Computed values

DFT (PBEsol) gives Hg3In2 (No. 220) a unit cell volume (40 atoms) of 1062 Å³.

PET-OMAD-S (machine-learned potential) predicts that Sc2RuIr (No. 123) has a unit cell volume (4 atoms) of 63.87 Å³.

r2SCAN+rVV10 predicts that SrCu2Sn2 (No. 12) has a unit cell volume (Z = 2) of 219.8 Å³ and a volume per atom of 21.98 Å³.

r2SCAN meta-GGA gives CsCaInO3 (No. 63) a unit cell volume of 487.7 Å³, a number of atoms in the cell of 24 and a volume per atom of 20.32 Å³.

PET-OMat-S (machine-learned potential) predicts that MnSi2 (manganese disilicide) (No. 139) has a unit cell volume (Z = 2) of 71.01 Å³.

SevenNet-0 (machine-learned potential) predicts that YMn3AlGa3O12 (No. 148) (remark: not the ground state) has a unit cell volume (hexagonal axes) of 608.9 Å³, a number of formula units Z of 3 and a volume per atom of 10.15 Å³.

DFT (PBEsol) gives BeHg5Te6 (No. 156) a unit cell volume (12 atoms) of 389.6 Å³.

BLYP gives NiAs-type nickel sulphide a unit cell volume of 57.48 Å³ and a number of atoms in the cell of 4.

DFT (PBEsol) gives ZrTiPt10P2 (No. 139) a unit cell volume of 428.4 Å³ and a number of atoms in the cell of 28.

r2SCAN+rVV10 predicts that KCu2InCl6 (No. 148) has a unit cell volume (hexagonal axes, 30 atoms) of 766.8 Å³.

HSE06+D3(BJ) gives AlSCl (No. 11) a unit cell volume (6 atoms) of 140.1 Å³.

r2SCAN meta-GGA predicts that Li7Ti2Ag6 (No. 164) has a unit cell volume of 253.8 Å³ and a number of formula units Z of 1.

DFT (PBEsol) predicts that CaZnGe (P63/mmc) has a unit cell volume of 125.8 Å³, a number of formula units Z of 2 and a volume per atom of 20.97 Å³.

DFT (PBEsol) gives Rb2Na2TiSe4 (No. 21) a unit cell volume (18 atoms) of 605.8 Å³ and a volume per atom of 33.65 Å³.

GFN1-xTB (tight binding) predicts that Al4P2AsSb (No. 156) has a unit cell volume of 178.0 Å³, a number of atoms in the cell of 8 and a volume per atom of 22.25 Å³.

r2SCAN meta-GGA predicts that Sc6BiAs3P2 (No. 12) has a unit cell volume (24 atoms) of 503.3 Å³.

DFT (PBE) gives L12 NbRh3 a unit cell volume (4 atoms) of 58.95 Å³ and a volume per atom of 14.74 Å³.

r2SCAN meta-GGA predicts that Ba4Bi2Se (No. 122) has a unit cell volume of 1151 Å³, a number of atoms in the cell of 28 and a volume per atom of 41.09 Å³.

rVV10 predicts that As4Se5 (No. 11) has a unit cell volume of 508.1 Å³, a number of formula units Z of 2 and a volume per atom of 28.23 Å³.

DFT (PBE) gives Sc2InAlN4 (No. 12) a unit cell volume of 178.2 Å³, a number of atoms in the cell of 16 and a volume per atom of 11.14 Å³.

r2SCAN meta-GGA gives MgAlF5 (P212121) a unit cell volume of 295.7 Å³, a number of atoms in the cell of 28 and a volume per atom of 10.56 Å³.

vdW-DF2 gives BaSrMg (No. 74) a unit cell volume (Z = 4) of 556.4 Å³.

DFT (PBE) predicts that GdInGa2O6 (Cm) has a unit cell volume of 259.9 Å³, a number of formula units Z of 2 and a volume per atom of 13.00 Å³.

r2SCAN+rVV10 predicts that SrBi2O4 (No. 166) has a unit cell volume (hexagonal axes) of 400.9 Å³ and a number of atoms in the cell of 21.

r2SCAN+D4 predicts that ordered Ga0.5Al0.5Sb (No. 156) has a unit cell volume (4 atoms) of 115.5 Å³.

PET-MAD-S 1.6 (machine-learned potential) gives La2Ir4GeSn3 (P-4m2) a unit cell volume (10 atoms) of 211.5 Å³ and a volume per atom of 21.15 Å³.

WC predicts that TiNi2 (No. 227) has a unit cell volume of 290.9 Å³ and a number of formula units Z of 8.

r2SCAN meta-GGA predicts that PdAsO4·H2O (No. 15) has a unit cell volume (36 atoms) of 388.4 Å³.

r2SCAN+rVV10 predicts that NaLiZnTe2 (No. 156) has a unit cell volume of 128.6 Å³ and a number of formula units Z of 1.

DFT (PBE) predicts that GeSiCSn (No. 25) has a unit cell volume of 74.84 Å³ and a number of atoms in the cell of 4.

r2SCAN+rVV10 gives LiAs2O6 (No. 12) a unit cell volume of 175.0 Å³ and a number of formula units Z of 2.

r2SCAN meta-GGA predicts that AlRuNi2C (No. 123) has a unit cell volume (Z = 1) of 56.01 Å³ and a volume per atom of 11.20 Å³.